Formula & Symmetry & Case & Method & Smallest principal electron effective mass (HSE06) [m_0] & Largest principal electron effective mass (HSE06) [m_0] & Electron density-of-states effective mass (HSE06) [m_0] & Assured electron density-of-states effective mass (HSE06) [m_0] & HSE06 Fermi surface complexity factor for electrons & Assured electron complexity factor (HSE06) \\
\hline
InO4N & I-4 & carriers: electrons & DFT-HSE06 & 0.44 & 1.04 & 0.74 & 0.74 & 1.1 & 1.1 \\